PBE predicts that Ni₃FePd₅Co₃ (P31m) has a cell volume of 156.8 Å³ and a number of atoms in the cell of 12. PBEsol predicts that Ca₂LiO₂Br (R-3m) has a unit-cell volume (hexagonal axes, Z = 3) of 330.5 Å³. r²SCAN gives La₃ScO₆ (R3) a cell volume V (hexagonal axes) of 471.0 Å³ and a number of formula units Z of 3. HSE06 predicts that Au₂SiSe₃ (Cmc2₁) (remark: doubtful: it relaxed to a cell whose proportions differ from the given one's by over 8%) has a cell volume (Z = 4) of 727.6 Å³. r²SCAN predicts that ZnBe₇O₈ (Cmc2₁) has a unit-cell volume of 472.3 Å³, a number of atoms in the cell of 64 and a volume per atom of 7.380 Å³. HSE06 gives Zn2Mn3O8 (P4332) a unit cell volume (52 atoms) of 547.0 Å³. PBEsol predicts that CaPd₅ (P6/mmm) has a volume of the conventional unit cell of 105.0 Å³ and a number of atoms in the cell of 6. PET-OMat-S (machine-learned potential) gives NdMn₂Si₂ (I4/mmm) a conventional cell volume of 164.6 Å³ and a number of formula units Z of 2.